compound & symmetry & theory & result & lab value \\
\hline
monoclinic PtCo & C2/m, monoclinic & DFT-LDA & calculated electronic band gap 0.0 eV & PtCo (P4/mmm): band gap 0 eV (metallic, no gap) \\
monoclinic KAlF4 & P2_1/c, monoclinic & r2SCAN meta-GGA & magnetic moment per atom 0.0 μB per atom & - \\
tetragonal TiWMoAl5 & P4/mmm, tetragonal & DFT (PBE) & DOS within ~0.2 eV of EF 0.706 states/eV per atom & - \\
cubic Be3HgTe4 & P-43m, cubic & PET-OMAD-S (machine-learned potential) & arithmetic mean of the Voigt and Reuss shear moduli 26.23 GPa; Young's modulus (Voigt–Reuss–Hill average) 67.82 GPa; highest Γ-point phonon frequency of the simulation cell 465.9 1/cm; energy relative to the composition-weighted average of HgTe and BeTe in their F-43m forms 51.77 meV per atom; Poisson's ratio νH in the Hill approximation 0.292; isotropic aggregate VP 3.819 km/s & - \\